ilmenite-type ZnSnO3 (space group R-3), Al on Sn's site
functional: hybrid DFT (HSE06)
remark: further charges may be stable
ε(0/-) − Ev: 1.03 eV
Ec − ε(0/-): 2.33 eV

InSe3 (space group P1, triclinic), Sb_Se center, Wyck. 1a, frac. coords. 0.98 0.73 0.35
functional: DD-RSH-CAM
ε(+/-) − Ev: 0.76 eV
Ec − ε(+/-): 0.83 eV